First-principles data

crystal & space group & method & result \\
\hline
SrNbF$_{6}$ & No. 166 & DFT (r2SCAN) & cell volume (hexagonal axes, 24 atoms) 508.6 Å³ \\
RhGeP & No. 14 & DFT (r2SCAN) & cell volume 188.8 Å³; number of atoms in the cell 12 \\
Rb$_{2}$ZrClBr$_{5}$ & No. 107 & DFT (r2SCAN) & cell volume 609.7 Å³; number of formula units Z 2 \\
layered antiperovskite Li$_{7}$O$_{2}$Br$_{3}$ & No. 139 & DFT (r2SCAN) & cell volume (24 atoms) 334.1 Å³ \\
Si3C2 & Imm2 & PET-OMat-S (machine-learned potential) & cell volume 239.1 Å³; number of atoms in the cell 20 \\
cubic perovskite potassium tantalate & - & SCAN & cell volume 62.95 Å³; number of formula units Z 1 \\
BaPd$_{3}$As$_{2}$ & No. 191 & DFT (r2SCAN) & cell volume (6 atoms) 122.0 Å³; volume per atom 20.33 Å³ \\
Ba$_{6}$AgIn & No. 187 & MACE-MPA-0 (machine-learned potential) & cell volume 369.8 Å³; number of formula units Z 1; volume per atom 46.22 Å³ \\
Y2TaNbSi2 & P-4m2 & DFT (r2SCAN) & cell volume 124.5 Å³; number of formula units Z 1; volume per atom 20.75 Å³ \\
ZrTi$_{2}$Ru$_{3}$ & No. 123 & DFT (r2SCAN) & cell volume 92.51 Å³; number of formula units Z 1; volume per atom 15.42 Å³ \\
NiIn2GeO6 & R3 & r²SCAN+U & cell volume (hexagonal axes, Z = 3) 328.8 Å³ \\
antiperovskite Sr$_{3}$PbO & No. 221 & DFT (PBEsol) & cell volume 134.6 Å³; number of formula units Z 1 \\
Ba$_{3}$Mo$_{2}$O$_{9}$ & No. 167 & hybrid DFT (HSE06) & cell volume (hexagonal axes) 1243 Å³; number of formula units Z 6 \\
K$_{4}$LiCu$_{3}$F$_{12}$ & No. 229 & DFT (r2SCAN) & cell volume 508.8 Å³; number of atoms in the cell 40 \\
SbGa$_{3}$S$_{4}$Te$_{2}$ & No. 8 & DFT (PBEsol) & cell volume (20 atoms) 537.3 Å³ \\
Tl2ZrTe3 & P21/m & r²SCAN+rVV10 & cell volume 396.6 Å³; number of atoms in the cell 12 \\
TcRu$_{2}$B$_{5}$ & No. 187 & B3LYP & cell volume (Z = 1) 74.48 Å³; volume per atom 9.310 Å³ \\
MgZn$_{3}$O$_{4}$ & No. 221 & revPBE & cell volume 81.94 Å³; number of formula units Z 1 \\
boron monosulfide & No. 194 & rev-vdW-DF2 & cell volume 110.0 Å³; number of formula units Z 4 \\
zinc-blende mercury sulfide & - & hybrid DFT (HSE06) & cell volume 208.3 Å³; number of atoms in the cell 8 \\
Li$_{3}$Au$_{3}$In$_{2}$ & No. 160 & DFT (r2SCAN) & cell volume (hexagonal axes, Z = 3) 417.6 Å³ \\
TiNb$_{2}$CN$_{2}$ & No. 164 & PET-OMAD-S (machine-learned potential) & cell volume 62.01 Å³; number of formula units Z 1 \\
TaNbN2 & Imm2 & PET-OMAD-S (machine-learned potential) & cell volume 85.38 Å³; number of atoms in the cell 8; volume per atom 10.67 Å³ \\
Ag$_{2}$Pd$_{2}$AuSn & No. 1 & MS-B86bl & cell volume 100.9 Å³; number of atoms in the cell 6 \\